Computed values

sodium thallium tantalum selenide (Na$_2$TlTaSe$_4$) (No. 121) | DFT-r2SCAN | frequency of the lowest Γ-point optical mode (negative values denote imaginary frequencies): 29.57 cm⁻¹ | orientationally averaged electronic relative permittivity ε$_r$,∞: 5.939 | orientationally averaged refractive index in the long-wavelength limit: 2.437 | Δn (n$_e$ − n$_o$): 0.142
MgCaGe$_2$P$_4$ (No. 82) | DFT-PBEsol | frequency of the lowest Γ-point optical mode (negative values denote imaginary frequencies): 85.45 cm⁻¹
Ag-Cu-Al compound Ag$_2$CuAl$_3$ (No. 65) | DFT-HSE06 | frequency of the lowest Γ-point optical mode (negative values denote imaginary frequencies): 66.75 cm⁻¹
Sr2GeTe2F2 (P-4m2) | PET-MAD-S 1.6 (machine-learned potential) | frequency of the lowest Γ-point optical mode (negative values denote imaginary frequencies): 32.37 cm⁻¹